Calculated properties

Ge2ScY2(100) (P4/mbm) (10.9 Å film) was studied in DFT (PBEsol), where its density of states within about 0.2 eV of the Fermi level equals 0.916 states/eV per atom.
Within DFT (PBEsol), CCrGaV (P-3m1) is found to have a volume of 11.2 Å³/atom.